r2SCAN run on Mg3Zn2O5 (C2/m) finished: unit cell volume (160 atoms) = 1688 Å³
r²SCAN+rVV10 run on BaZnSb2 (I4/mmm) finished: unit cell volume = 475.7 Å³, number of atoms in the cell = 16, volume per atom = 29.73 Å³
PBEsol run on cubic CsPbF3 (Pm-3m) finished: unit cell volume = 111.0 Å³, number of formula units Z = 1
PBEsol run on CuTaS3 (Pnma) finished: unit cell volume (20 atoms) = 381.5 Å³
r2SCAN run on Ba3Sb2P4 (P2_1) finished: unit cell volume = 576.4 Å³, number of atoms in the cell = 18
r²SCANh run on B2Al2P3Sb (Cm) finished: unit cell volume (Z = 2) = 279.9 Å³
r²SCAN+rVV10 run on Na7Cd2 (P-3m1) finished: unit cell volume = 265.6 Å³, number of formula units Z = 1, volume per atom = 29.51 Å³
PBEsol run on LiTiRhPb (F-43m) finished: unit cell volume (16 atoms) = 251.8 Å³